According to DFT (r2SCAN), the (100) fresnoite-type V3K2O8 surface has a CO adsorption energy (ΔE_ads) at a cationic metal or metalloid center of -0.25 eV.
According to r2SCAN+U, the (10-14) TlFeB2O6 surface (R-3, rhombohedral) (on: cation) has a CO adsorption energy (ΔE_ads) at a cationic metal or metalloid center of -0.43 eV.